Simulation summary

r2SCAN with HSE06 band edges run on perovskite TmLaO3, Tm self-interstitial (Tm_i) finished: ZPL for capture of a valence-band hole (initial charge state +2) = 4.63 eV, Franck–Condon shift for hole capture at charge +2 = 1.10 eV, PL peak position for radiative hole capture by the +2 charge state = 3.54 eV, luminescence band width at 300 K for capture of a hole by the defect with charge +2 = 0.62 eV
HSE06 run on InBaNaSe3 [Cmcm] finished: theoretical band gap Eg = 1.99 eV
HSE06 run on ZnCo2Ge2 [P-3m1], keeping the Co2SiGe2 lattice finished: near-Fermi-level density of states (DOS, window half-width ≈ 0.2 eV) = 0.362 states/eV per atom
r2SCAN run on Ga2Au2Ca [I4/mmm] finished: wavelength at the reflectance minimum = 390 nm, reflectance at the dip = 41 %
HSE06 run on NiTeF6 [R-3] finished: theoretical band gap Eg = 4.82 eV
r2SCAN+rVV10 run on Bi3Ca7O2 [I4/mmm] finished: bulk modulus = 49 GPa
r2SCAN run on Fe2YLaSi2 [P4mm] finished: occupation n_3d per Fe atom = 6.8, normalized first moment of the occupied Fe 3d projected density of states about EF = -2.52 eV, occupation n_3p per Si atom = 3.2, normalized first moment of the occupied Si 3p projected density of states about EF = -2.99 eV
r2SCAN run on lithium calcium aluminum fluoride [P-31c], (10-10) face finished: specific surface energy = 0.63 J/m2